DFT results

BiSbTe3 [P21/m]
functional: r2SCAN+rVV10
volume per atom: 35.5 Å^3/atom

ordered Mg₀.₂₅Cd₀.₂₅Zn₀.₅S [I-4, no. 82]
functional: r2SCAN+rVV10
volume per atom: 21.4 Å^3/atom

LaYTa₂O₈ [Cm, no. 8], 2/2 SL
functional: DFT (r2SCAN)
volume per atom: 13.4 Å^3/atom

Y₅Pd₂Ga [I4/mcm, no. 140]
functional: DFT (r2SCAN)
volume per atom: 25.1 Å^3/atom